First-principles data

orthorhombic Y3SiSe2 in Immm, elements: Se and Si; r2SCAN; energy of the cheapest swap of Se and Si: 0.30 eV
LiPaIr in P4/nmm; r2SCAN; states at the Fermi level: 0.49 per eV per atom
triclinic copper gallium aluminum selenide Cu4Ga3AlSe8 in P1; r2SCAN; volume: 22 Å³ per atom
tetragonal Cr2Pt9In intermetallic in P4/mmm; r2SCAN; magnetic moment: 0.0 μB per atom
monoclinic sodium iron iodide NaFe2I8 in C2/m; r²SCAN+U+rVV10; states at the Fermi level: 0.32 per eV per atom
Ti2CrCN2 in Fmm2, at 8 GPa; PBEsol; density of states within about 0.4 eV of the Fermi level: 0.346 states/eV per atom; largest spin moment on one atom: 1.789 μB
orthorhombic Sr5Pd2Au2 intermetallic in Cmce; r2SCAN; states at Fermi level with spin-orbit coupling: 0.47 per eV per atom
SnGe3S8 in P-4; GLLB-SC; hole mass (harmonic mean over directions): 0.710 m_e
monoclinic titanium tin oxide TiSn9O20 in C2/m, point defect H_{i}; DD-RSH-CAM (remark: further charges may be stable); transition level above valence band (+1/0): 3.67 eV
hexagonal zirconium indium tin nitride Zr4InSnN2 in P-6m2; r2SCAN; electrons per atom (filled shells, Sn 5s): 1.4; band centre from the Fermi level (filled shells, Sn 5s): -7.98 eV; electrons per atom (filled shells, Sn 5p): 2.8; band centre from the Fermi level (filled shells, Sn 5p): -3.46 eV; electrons per atom (filled shells, N 2p): 4.0; band centre from the Fermi level (filled shells, N 2p): -5.47 eV
orthorhombic sodium palladium germanide NaPd3Ge2 in Imma; r2SCAN; electrons per atom (filled shells, Pd 4d): 9.4; band centre from the Fermi level (filled shells, Pd 4d): -3.38 eV; electrons per atom (filled shells, Ge 4s): 1.4; band centre from the Fermi level (filled shells, Ge 4s): -9.48 eV; electrons per atom (filled shells, Ge 4p): 2.9; band centre from the Fermi level (filled shells, Ge 4p): -3.82 eV
cubic CaYRhPt intermetallic in F-43m; r2SCAN; permittivity at 633 nm (ε1): -7.0; permittivity at 633 nm (ε2): 8.9
columbite-type V2NiO6 (010), terminated by 2 O, with 4 O beneath; r²SCAN+U; outer atoms move out from slab middle (O): 0.74 Å
BaHfSi3O9 in P-6c2, holes; HSE06 with spin–orbit coupling; Seebeck coefficient at 900 K (doping 1e+18 per cm³): 796 μV/K; Seebeck coefficient at 900 K (doping 1e+19 per cm³): 597 μV/K; Seebeck coefficient at 900 K (doping 1e+20 per cm³): 399 μV/K; Seebeck coefficient at 900 K (doping 1e+21 per cm³): 201 μV/K
C15 Cr2Hf; r2SCAN; shear modulus: 67.6 GPa; Young's modulus: 150 GPa; Poisson ratio: 0.11; density: 9.96 g/cm³; hydrostatic bulk modulus: 63.4 GPa; universal anisotropy index: 0.01; vs lab value: Cr2Hf (C14, P63/mmc): density 10.2 g/cm³
rhombohedral Li3TeSe3Cl in R3m; r²SCAN+rVV10 shifted to the HSE06 gap; refractive index at 589 nm (across c): 2.48; refractive index at 589 nm (along c): 2.07
rhombohedral barium copper arsenide BaCu4As2 (0001) in R-3m, Cu-terminated, with Cu and As beneath; r2SCAN; surface energy: 0.8 J/m²
chalcopyrite BeGeAs2 (211); r²SCAN+rVV10; surface energy: 1.2 J/m²
CoIr7 in Fm-3m; r2SCAN; volume: 14 Å³ per atom
monoclinic scandium vanadium oxide ScV2O6 in Cm; r²SCAN+U; isochoric specific heat at 298 K: 0.675 J/(g K)
orthorhombic Mg2Ir3Zn3 intermetallic in Amm2; PBEsol; lowest optical phonon at the zone centre (negative if imaginary): 73.82 cm⁻¹; electron-phonon coupling constant λ: 0.241; electrons' mean free path at 300 K: 10.28 nm
rhombohedral YOF (10-11) in R-3m, F-terminated, with Y beneath; r2SCAN; filled surface states above valence top: 0.21 eV; tensile surface stress averaged over directions: 1.4 N/m
tetragonal TiAl3 intermetallic in I4/mmm; r2SCAN; highest mode slope: 5.1 cm-1/GPa; highest mode Gruneisen parameter: 1.54; least Gruneisen parameter of modes from 50 cm-1: 1.28; bulk modulus: 115 GPa; vs lab value: TiAl3 (tI8, I4/mmm): bulk modulus 105.6 GPa (polycrystal, average of single-crystal constants)
hexagonal lanthanum fluoride LaF3 in P63cm; r2SCAN; mean Bader charge (La): 2.41 e; mean Bader charge (F): -0.80 e